Task: estimate the PBEsol result for TiNbGe2Si2 [C2].
Answer: volume of the unit cell (12 atoms) 178.7 Å³

Task: estimate the PBEsol result for TiNiGe [P-62m].
Answer: cell volume V 121.5 Å³, number of formula units Z 3 and volume per atom 13.50 Å³

Task: estimate the r²SCAN+rVV10 result for YCuSb2 [P4/nmm].
Answer: cell volume V 180.2 Å³, number of atoms in the cell 8 and volume per atom 22.53 Å³

Task: estimate the optB86b-vdW result for titanium monoaluminide (TiAl) [P4/nmm].
Answer: volume of the conventional unit cell (4 atoms) 65.37 Å³